r2SCAN meta-GGA predicts that Mg14CdZnO16 (space group Pmmm) (at 300 K) has a median mean free path (MFP) of heat-conducting phonons of 220 nm, a median group speed of heat-conducting phonon modes of 5.3 km/s and a median τ of heat-carrying phonons of 47 ps.
r2SCAN meta-GGA gives Hf7O16Zr (space group P1) (at a temperature of 300 K) a median mean free path (MFP) of heat-conducting phonons of 62 nm, a median group speed of heat-conducting phonon modes of 3.1 km/s and a median τ of heat-carrying phonons of 17 ps.
r2SCAN meta-GGA predicts that clinoenstatite (MgO3Si) (at a temperature of 300 K) has a median mean free path (MFP) of heat-conducting phonons of 38 nm, a median group speed of heat-conducting phonon modes of 4.6 km/s and a median τ of heat-carrying phonons of 7.9 ps.
r2SCAN meta-GGA gives B2FO4Sb (space group P32) (at a temperature of 600 K) a median mean free path (MFP) of heat-conducting phonons of 18 nm, a median group speed of heat-conducting phonon modes of 2.9 km/s and a median τ of heat-carrying phonons of 4.1 ps.
r2SCAN meta-GGA gives BaO5Tb2Zn (space group Pnma) (at a temperature of 600 K) a median mean free path (MFP) of heat-conducting phonons of 18 nm, a median group speed of heat-conducting phonon modes of 2.6 km/s and a median τ of heat-carrying phonons of 6.4 ps.
r²SCAN+rVV10 predicts that Ba2S3Zn (space group Pnma) (at a temperature of 600 K) has a median mean free path (MFP) of heat-conducting phonons of 16 nm, a median group speed of heat-conducting phonon modes of 2.2 km/s and a median τ of heat-carrying phonons of 6.2 ps.
r2SCAN meta-GGA gives Be4O7Te (space group F-43m) (at a temperature of 600 K) a median mean free path (MFP) of heat-conducting phonons of 37 nm, a median group speed of heat-conducting phonon modes of 4.5 km/s and a median τ of heat-carrying phonons of 8.9 ps.
r²SCAN+rVV10 gives As2Sr2Zn (space group Ibam) (at a temperature of 600 K) a median mean free path (MFP) of heat-conducting phonons of 9.9 nm, a median group speed of heat-conducting phonon modes of 2.1 km/s and a median τ of heat-carrying phonons of 4.0 ps.
r2SCAN meta-GGA predicts that RuSbO4 (space group I41md) (at 600 K) has a median mean free path (MFP) of heat-conducting phonons of 45 nm, a median group speed of heat-conducting phonon modes of 3.8 km/s and a median τ of heat-carrying phonons of 10 ps.
r²SCAN+rVV10 gives P4Si2Sr3 (space group C2/c) (at a temperature of 600 K) a median mean free path (MFP) of heat-conducting phonons of 26 nm, a median group speed of heat-conducting phonon modes of 2.8 km/s and a median τ of heat-carrying phonons of 8.1 ps.
r²SCAN+U predicts that Ba3Nb2NiO9 (space group P-3m1) (at a temperature of 600 K) has a median mean free path (MFP) of heat-conducting phonons of 14 nm, a median group speed of heat-conducting phonon modes of 2.9 km/s and a median τ of heat-carrying phonons of 4.7 ps.
r2SCAN meta-GGA gives Gd11Y5O24 (space group C2) (at 600 K) a median mean free path (MFP) of heat-conducting phonons of 64 nm, a median group speed of heat-conducting phonon modes of 2.8 km/s and a median τ of heat-carrying phonons of 17 ps.
r2SCAN meta-GGA gives GaO (space group P41212) (at a temperature of 600 K) a median mean free path (MFP) of heat-conducting phonons of 37 nm, a median group speed of heat-conducting phonon modes of 2.8 km/s and a median τ of heat-carrying phonons of 11 ps.
r2SCAN meta-GGA gives In3Pd2 (space group P-3m1) (at a temperature of 300 K) a median mean free path (MFP) of heat-conducting phonons of 21 nm, a median group speed of heat-conducting phonon modes of 1.9 km/s and a median τ of heat-carrying phonons of 8.8 ps.
r2SCAN meta-GGA predicts that SrSnS3 (space group Cmcm) (at 600 K) has a median mean free path (MFP) of heat-conducting phonons of 12 nm, a median group speed of heat-conducting phonon modes of 2.6 km/s and a median τ of heat-carrying phonons of 4.6 ps.
r²SCAN+U predicts that MnAl2AsO8 (space group Cmmm) (at 600 K) has a median mean free path (MFP) of heat-conducting phonons of 23 nm, a median group speed of heat-conducting phonon modes of 4.7 km/s and a median τ of heat-carrying phonons of 4.2 ps.
r²SCAN+U gives MnO3V-I (at a temperature of 600 K) a median mean free path (MFP) of heat-conducting phonons of 15 nm, a median group speed of heat-conducting phonon modes of 3.7 km/s and a median τ of heat-carrying phonons of 3.3 ps.
r²SCAN+U predicts that MnO6TeY (space group C2/c) (at a temperature of 300 K) has a median mean free path (MFP) of heat-conducting phonons of 36 nm, a median group speed of heat-conducting phonon modes of 3.3 km/s and a median τ of heat-carrying phonons of 10 ps.
r2SCAN meta-GGA gives CaLiN (space group Pnma) (at a temperature of 300 K) a median mean free path (MFP) of heat-conducting phonons of 24 nm, a median group speed of heat-conducting phonon modes of 4.0 km/s and a median τ of heat-carrying phonons of 5.5 ps.
r²SCAN+U+rVV10 predicts that Cl6CrIn (space group C2) (at a temperature of 600 K) has a median mean free path (MFP) of heat-conducting phonons of 17 nm, a median group speed of heat-conducting phonon modes of 2.2 km/s and a median τ of heat-carrying phonons of 6.5 ps.
r²SCAN+rVV10 predicts that Au2BaSe4Si (space group I222) (at a temperature of 300 K) has a median mean free path (MFP) of heat-conducting phonons of 10 nm, a median group speed of heat-conducting phonon modes of 1.1 km/s and a median τ of heat-carrying phonons of 9.2 ps.
r²SCAN+rVV10 gives SSr3Te2 (space group P-3m1) (at a temperature of 300 K) a median mean free path (MFP) of heat-conducting phonons of 23 nm, a median group speed of heat-conducting phonon modes of 1.8 km/s and a median τ of heat-carrying phonons of 12 ps.
r²SCAN+U gives Bi2MnO8Ru (space group Cmmm) (at a temperature of 600 K) a median mean free path (MFP) of heat-conducting phonons of 12 nm, a median group speed of heat-conducting phonon modes of 3.0 km/s and a median τ of heat-carrying phonons of 3.9 ps.
r2SCAN meta-GGA predicts that AlCuMn4Se8 (space group F-43m) (at a temperature of 300 K) has a median mean free path (MFP) of heat-conducting phonons of 77 nm, a median group speed of heat-conducting phonon modes of 2.2 km/s and a median τ of heat-carrying phonons of 23 ps.